First-principles data

Formula, Symmetry, Case, Functional, Phonon thermal conductivity in the a direction inside one 100 nm grain [W m-1 K-1], Intragrain lattice thermal conductivity along b for a grain size of 100 nm [W m-1 K-1], Lattice thermal conductivity along the c axis within a single 100 nm grain [W m-1 K-1]
cotunnite hafnium(IV) oxide, -, at a temperature of 300 K, r²SCAN, 6.2, 7.3, 4.9
Cr(PO4)F, C2/c, at a temperature of 600 K, r²SCAN+U, 3.0, 2.9, 3.6
PtS, P42/m, at 300 K, r²SCAN, 13, 13, 12
ilmenite-type zinc metasilicate, -, at a temperature of 600 K, r²SCAN, 6.0, 6.0, 3.2
calcium manganese diphosphate, P-1, at a temperature of 600 K, r²SCAN+U, 1.3, 1.6, 1.5
Ni2FeTaO6, R3, at a temperature of 300 K, r²SCAN+U, 4.7, 4.7, 4.6
BiCuO3, P21/c, at 300 K, r²SCAN, 2.4, 3.2, 1.2
MnV2O6, C2/c, at 600 K, r²SCAN+U, 1.3, 1.3, 2.0
zirconium pyroarsenate, C2/c, at a temperature of 600 K, r²SCAN, 2.4, 1.7, 2.4
K2Sc2SnS6, C2/m, at a temperature of 600 K, r²SCAN+rVV10, 1.5, 1.4, 0.77
samarium oxide fluoride, R-3m, at a temperature of 300 K, r²SCAN, 5.8, 5.8, 3.6
rubidium barium orthophosphate, Pnma, at a temperature of 300 K, r²SCAN, 1.1, 1.1, 0.87
K4Cu2SbAs, Amm2, at a temperature of 300 K, r²SCAN+rVV10, 0.95, 0.94, 0.84
gamma0-lithium magnesium orthosilicate, -, at a temperature of 600 K, r²SCAN, 4.4, 3.9, 4.3
LaYZn2As2O2, P4mm, at 300 K, r²SCAN, 4.7, 4.7, 1.2
Ca5Bi3F, I4/mcm, at a temperature of 300 K, r²SCAN+rVV10, 0.82, 0.82, 0.90